First-principles data

BiPO$_{4}$ in P31m | r2SCAN | unit cell volume (Z = 3) 249.1 Å³ | volume per atom 13.84 Å³
CuAg$_{8}$ in I4/mmm | EAM (force field) | cell volume V 299.1 Å³ | number of formula units Z 2 | volume per atom 16.61 Å³
K$_{3}$Sc$_{3}$PoSe$_{5}$ in P2$_{1}$/m | r2SCAN | volume of the unit cell 659.0 Å³ | number of atoms in the cell 24
BaBe$_{2}$Sb$_{2}$ in I4/mmm | mBEEF | unit cell volume 244.0 Å³ | number of formula units Z 2
ZrAuZn$_{2}$ in Cmcm | r2SCAN | volume of the conventional unit cell 270.7 Å³ | number of formula units Z 4
Mg$_{6}$S$_{5}$Te in P3m1 | PBEsol | volume of the unit cell (Z = 1) 289.1 Å³ | volume per atom 24.10 Å³
Ca$_{2}$IrH$_{6}$ in Fm$\bar{3}$m | r2SCAN | volume of the unit cell (36 atoms) 377.6 Å³ | volume per atom 10.49 Å³
chalcopyrite ZnSnSb$_{2}$ | r2SCAN0 | unit cell volume 497.1 Å³ | number of atoms in the cell 16 | volume per atom 31.07 Å³
BaPbBr$_{2}$F$_{2}$ in P4mm | r2SCAN | unit cell volume 143.2 Å³ | number of atoms in the cell 6 | volume per atom 23.87 Å³
RbLiZnO$_{2}$ in I$\bar{4}$m2 | r2SCAN | cell volume V (Z = 2) 140.5 Å³
Sr$_{2}$CoGa$_{2}$O$_{6}$ in C2/m | r2SCAN | unit cell volume (Z = 2) 304.7 Å³
BaSrCrTaO$_{6}$ in F$\bar{4}$3m | MACE-MPA-0 (machine-learned potential) (remark: not the ground state) | unit-cell volume 530.0 Å³ | number of atoms in the cell 40 | volume per atom 13.25 Å³
η-TiNi$_{3}$ | MEAM (force field) | unit cell volume 192.3 Å³ | number of atoms in the cell 16
K2EuNb6F18 in R-3 | r2SCAN | cell volume V (hexagonal axes) 1216 Å³ | number of formula units Z 3
Ag₂InBiI₆ in R3 | HSE06 | unit-cell volume (hexagonal axes, Z = 3) 1278 Å³
ZnCrF$_{4}$ in P2$_{1}$/c | r2SCAN+U | unit cell volume 146.2 Å³ | number of formula units Z 2
SnPbS$_{2}$ in R$\bar{3}$m | N12 | volume of the conventional unit cell (hexagonal axes) 301.0 Å³ | number of formula units Z 3
Ti$_{2}$Zr$_{2}$CN$_{3}$ in R$\bar{3}$m | PBEsol | volume of the unit cell (hexagonal axes, Z = 3) 258.9 Å³ | volume per atom 10.79 Å³
ThSiI in P$\bar{3}$m1 | r2SCAN+rVV10 | volume of the conventional unit cell 177.1 Å³ | number of formula units Z 2 | volume per atom 29.51 Å³
Co$_{2}$Au$_{10}$InSn$_{3}$ in Cm | PBEsol | cell volume (Z = 2) 561.3 Å³ | volume per atom 17.54 Å³
Ag$_{2}$Hg$_{3}$Ge$_{3}$S$_{6}$ in I$\bar{4}$m2 | r2SCAN+rVV10 | cell volume (Z = 2) 614.6 Å³
Pb3SeTe2 in P-3m1 | PBE0 | unit cell volume 196.1 Å³ | number of formula units Z 1 | volume per atom 32.69 Å³
Ta$_{2}$GaC in R$\bar{3}$m | r2SCAN-L | unit cell volume (hexagonal axes) 173.8 Å³ | number of atoms in the cell 12
Ba$_{2}$MgInZn$_{2}$Ga$_{4}$ in C222 | MACE-MPA-0 (machine-learned potential) | cell volume (Z = 2) 488.8 Å³